Simulation summary

With r2SCAN, we obtain for Y4SiAsS2 (P2/m) a unscreened plasma energy of free electrons of 3.89 eV, a lowest plasmon of 16.68 eV, a sunlight absorbed by an opaque piece of 63 %, a daylight through a 10 nm film of 48 %, a width of hyperbolic range of 0.00 eV and a mean interband ε2 from 800 to 2500 nm of 3.0. With r2SCAN, we obtain for AgZn6Ga (R-3) a unscreened plasma energy of free electrons of 6.95 eV, a least unscreened plasma energy over polarisations of 6.79 eV, a lowest plasmon of 12.11 eV, a plasmonic quality −ε1/ε2 at 633 nm of 0.87, a sunlight absorbed by an opaque piece of 20 % and a daylight through a 10 nm film of 9 %. With r2SCAN, we obtain for VFe4Sn (F-43m) a unscreened plasma energy of free electrons of 2.31 eV, a lowest plasmon of 15.67 eV, a plasmonic quality −ε1/ε2 at 633 nm of 0.20, a sunlight absorbed by an opaque piece of 39 %, a daylight through a 10 nm film of 19 % and a mean interband ε2 from 800 to 2500 nm of 46. With r2SCAN, we obtain for MgAg3Ga2 (Cmmm) a unscreened plasma energy of free electrons of 7.68 eV, a least unscreened plasma energy over polarisations of 7.32 eV, a lowest plasmon of 10.60 eV, a plasmonic quality −ε1/ε2 at 633 nm of 1.0, a sunlight absorbed by an opaque piece of 22 % and a daylight through a 10 nm film of 21 %. Calculations on SnTa3Se6 (P63/mcm) with r2SCAN yield a unscreened plasma energy of free electrons of 2.18 eV, a least unscreened plasma energy over polarisations of 0.87 eV, a lowest plasmon of 0.76 eV, a width of clear window above plasmon of 0.45 eV, a sunlight absorbed by an opaque piece of 65 % and a daylight through a 10 nm film of 44 %. Calculations on Sr3Ni4Ge4 (Immm) with r2SCAN yield a unscreened plasma energy of free electrons of 3.41 eV, a least unscreened plasma energy over polarisations of 2.08 eV, a lowest plasmon of 13.62 eV, a plasmonic quality −ε1/ε2 at 633 nm of 0.35, a sunlight absorbed by an opaque piece of 44 % and a daylight through a 10 nm film of 42 %. Calculations on HoRhGe (Pnma) with r2SCAN yield a unscreened plasma energy of free electrons of 3.08 eV, a least unscreened plasma energy over polarisations of 2.63 eV, a lowest plasmon of 16.30 eV, a sunlight absorbed by an opaque piece of 50 %, a daylight through a 10 nm film of 29 % and a width of hyperbolic range of 0.00 eV. Calculations on Ba2Pd4CuSn3 (P-4m2) with r2SCAN yield a unscreened plasma energy of free electrons of 4.37 eV, a least unscreened plasma energy over polarisations of 3.01 eV, a lowest plasmon of 11.18 eV, a plasmonic quality −ε1/ε2 at 633 nm of 0.54, a sunlight absorbed by an opaque piece of 38 % and a daylight through a 10 nm film of 43 %. Calculations on YScB12 (P4/mmm) with r2SCAN yield a unscreened plasma energy of free electrons of 4.79 eV, a least unscreened plasma energy over polarisations of 4.54 eV, a lowest plasmon of 1.73 eV, a width of clear window above plasmon of 0.00 eV, a sunlight absorbed by an opaque piece of 53 % and a daylight through a 10 nm film of 61 %. Calculations on Hf4PdAg (P4/mmm) with r2SCAN yield a unscreened plasma energy of free electrons of 3.69 eV, a least unscreened plasma energy over polarisations of 2.81 eV, a lowest plasmon of 13.26 eV, a sunlight absorbed by an opaque piece of 43 %, a daylight through a 10 nm film of 18 % and a width of hyperbolic range of 0.00 eV. With r2SCAN, we obtain for PrCo2P2 (I4/mmm) a unscreened plasma energy of free electrons of 4.42 eV, a least unscreened plasma energy over polarisations of 4.26 eV, a lowest plasmon of 17.42 eV, a sunlight absorbed by an opaque piece of 47 %, a daylight through a 10 nm film of 36 % and a width of hyperbolic range of 0.00 eV. Calculations on FeCoRh4Ga2 (P4/mmm) with r2SCAN yield a unscreened plasma energy of free electrons of 4.16 eV, a lowest plasmon of 17.03 eV, a sunlight absorbed by an opaque piece of 45 %, a daylight through a 10 nm film of 18 %, a width of hyperbolic range of 0.00 eV and a mean interband ε2 from 800 to 2500 nm of 22.